Computed values

Calculations on NiCu2Al [P4/mmm] with SevenNet-l3i5 (machine-learned potential) yield a unit-cell volume of 47.83 Å³ and a number of atoms in the cell of 4.
Calculations on corundum-type Ga2O3 with r2SCANh yield a unit-cell volume (hexagonal axes, 30 atoms) of 286.2 Å³ and a volume per atom of 9.540 Å³.
Calculations on PbTe3 [I4/mcm] with r2SCAN+rVV10 yield a unit-cell volume (32 atoms) of 1099 Å³.
Calculations on Ta2CSi [Pmn21] with vdW-DF3-opt2 yield a unit-cell volume (8 atoms) of 112.5 Å³.
With DFT (PBEsol), we obtain for SrHfPd2Al [I-4m2] a unit-cell volume (Z = 2) of 212.1 Å³.
Calculations on AgCu(SO4)2 [C2/m] with r2SCAN meta-GGA yield a unit-cell volume (24 atoms) of 289.2 Å³.
Calculations on D88 Zr5Si3 with revPBE yield a unit-cell volume of 313.1 Å³, a number of atoms in the cell of 16 and a volume per atom of 19.57 Å³.
Calculations on BaAlGe [P-6m2] with rev-vdW-DF2 yield a unit-cell volume of 84.18 Å³ and a number of formula units Z of 1.
Calculations on ordered Si0.5Ge0.125Sn0.375 [P3m1] with r2SCAN meta-GGA yield a unit-cell volume of 205.4 Å³, a number of atoms in the cell of 8 and a volume per atom of 25.68 Å³.
With OFR2, we obtain for Y2C3N6 [C2/m] a unit-cell volume (Z = 2) of 275.6 Å³.
Calculations on HgMn4S2Te3 [R3m] with DFT (PBEsol) (remark: not the ground state) yield a unit-cell volume (hexagonal axes) of 800.0 Å³ and a number of atoms in the cell of 30.
Calculations on Na3PS4 [Pmn21] with PET-OMat-S (machine-learned potential) yield a unit-cell volume of 423.8 Å³ and a number of atoms in the cell of 16.
With HSE06 hybrid DFT, we obtain for Cd3NbAu4 [P4/mmm] a unit-cell volume of 147.7 Å³ and a number of atoms in the cell of 8.
With r2SCAN meta-GGA, we obtain for NbCrMo4 [P2/m] a unit-cell volume (Z = 1) of 91.88 Å³.
Calculations on C7Br5N [Pc] with r2SCAN+D3(BJ) yield a unit-cell volume (26 atoms) of 537.0 Å³.
Calculations on ZrRu3C [Pm-3m] with optB86b-vdW yield a unit-cell volume of 67.60 Å³, a number of formula units Z of 1 and a volume per atom of 13.52 Å³.
With rVV10, we obtain for CH4N2O [P21/c] a unit-cell volume of 283.5 Å³ and a number of formula units Z of 4.
With revTPSS, we obtain for HfMo2 [Fd-3m] a unit-cell volume (Z = 8) of 423.1 Å³ and a volume per atom of 17.63 Å³.
With HSE06 hybrid DFT, we obtain for Rb2AgIrCl6 [I4/m] a unit-cell volume of 526.3 Å³ and a number of formula units Z of 2.
Calculations on TaCoCuAl [P4mm] with r2SCAN meta-GGA yield a unit-cell volume of 52.49 Å³ and a number of atoms in the cell of 4.
With r2SCAN meta-GGA, we obtain for Lu2SI2 [R-3m] a unit-cell volume (hexagonal axes) of 435.6 Å³ and a number of formula units Z of 3.
Calculations on LiHV2O6 [R3] with DFT (PBEsol) yield a unit-cell volume (hexagonal axes, Z = 3) of 279.7 Å³.
Calculations on TaWFeCoGeSi [Pmm2] with r2SCAN meta-GGA yield a unit-cell volume of 87.30 Å³, a number of atoms in the cell of 6 and a volume per atom of 14.55 Å³.
Calculations on Ga2PBi [I-42d] with DFT (PBEsol) yield a unit-cell volume (Z = 4) of 401.6 Å³ and a volume per atom of 25.10 Å³.
Calculations on rock-salt NaCl with DFT (PBEsol) yield a unit-cell volume of 175.1 Å³ and a number of formula units Z of 4.
Calculations on Ac(CN2)Cl [P21/m] with r2SCAN+rVV10 yield a unit-cell volume of 171.3 Å³ and a number of atoms in the cell of 10.
Calculations on Mg2Al3GaO8 [R-3m] with DFT (PBEsol) yield a unit-cell volume (hexagonal axes) of 409.3 Å³ and a number of atoms in the cell of 42.
Calculations on ordered PdGe0.5Si0.5 [Pmn21] with DFT (PBEsol) yield a unit-cell volume of 121.7 Å³ and a number of atoms in the cell of 8.
Calculations on Pt5B2 [C2/c] with r2SCAN meta-GGA yield a unit-cell volume of 375.8 Å³ and a number of formula units Z of 4.
Calculations on TiRh5As [P4/mmm] with r2SCAN meta-GGA yield a unit-cell volume (Z = 1) of 102.4 Å³ and a volume per atom of 14.63 Å³.
With r2SCAN meta-GGA, we obtain for RbNaSO4 [P31c] a unit-cell volume (14 atoms) of 238.7 Å³.
With HSEsol, we obtain for Be6Al4Si8C11N4 [P3m1] a unit-cell volume (Z = 1) of 305.2 Å³.